Calculated properties

formula & symmetry & case & functional & tensile surface stress τ averaged over in-plane directions [N/m] \\
\hline
PdPt$_{2}$F$_{9}$ (101) & C2 & PtF$_{2}$ termination above F & r2SCAN meta-GGA & 0.1 \\
NbPtB (010) & Cmcm & Pt termination above Nb & r2SCAN meta-GGA & 5.5 \\
strontium zirconium selenide (101) & Pnma & Se termination above Sr & r2SCAN+rVV10 & 0.3 \\
Hf$_{3}$Pd$_{4}$P$_{3}$ (101) & Pnma & Pd (out of PdP) termination above Hf, Pd, P (out of PdP) and PdP & r2SCAN meta-GGA & 2.3 \\
BaAg$_{5}$ (10$\bar{1}$1) & P6/mmm & a half-occupied layer of Ag termination above Ag and BaAg$_{2}$ & r2SCAN meta-GGA & 0.7 \\
CrH16C8O2Br2 & P-1 & (011) surface, ending in H over 2 H, C, HC (out of H2C), HC, half a plane of H, C, H, O, H (out of H2C) and Br & r2SCAN+rVV10 & -0.1 \\
Ca2Pd3Ge & R-3m & (10-11) surface, ending in half a plane of Pd over Ca & r2SCAN meta-GGA & 2.2 \\
Ba$_{2}$Zn$_{3}$As$_{2}$O$_{2}$ (101) & I4/mmm & a half-occupied layer of ZnO termination above As & r2SCAN meta-GGA & 0.9 \\
MnTa$_{2}$Se$_{6}$ (40$\bar{1}$) & C2/m & Se termination above Ta & r2SCAN+rVV10 & -0.4 \\
fibrous red P & P-1 & (001) surface, ending in P over 3 P & r2SCAN+rVV10 & 0.2 \\
FeCuSb (101) & P4/nmm & Cu termination above Fe & r2SCAN meta-GGA & -0.3 \\
AlB2-type ZrB2 & P6/mmm & (10-10) surface, ending in half a plane of Zr over B & r2SCAN meta-GGA & 1.9 \\
δ-U$_{2}$Ti (0001) & - & a half-occupied layer of Ti termination above 2 U & r2SCAN meta-GGA & 1.1 \\
Ca2Bi2O2S3 & C2/m & (10-1) surface, ending in Ca over O & r2SCAN meta-GGA & -0.3 \\
MgMoN$_{2}$ (10$\bar{1}$1) & P6$_{3}$/mmc & a half-occupied layer of Mg termination above Mo & r2SCAN meta-GGA & 2.3 \\
Sr2ZrTe4 & Pbam & (011) surface, ending in Te over Sr & r2SCAN+rVV10 & 0.2 \\